Simulation summary

Calculations on monoclinic C₁₂H₁₁Br₄NO₂ (P2₁) with r²SCAN+rVV10 yield an average QTAIM atomic volume of C of 7.8 Å3, an average QTAIM atomic volume of H of 6.5 Å3, an average QTAIM atomic volume of O of 13.3 Å3, an average QTAIM atomic volume of N of 22.4 Å3 and an average QTAIM atomic volume of Br of 34.2 Å3. With r²SCAN+U, we obtain for orthorhombic ZnNiSi₂O₆ (Pbca) a calculated density of 4.29 g/cm³ and a ΔE vs. competing phases of 11 meV atom⁻¹.